First-principles data

We ran PBEsol+DMFT on FeS2I (space group C2/m) (+4.5% equibiaxial strain in (001)) and found that its electronic specific heat coefficient is 13.088 mJ/(mol K²).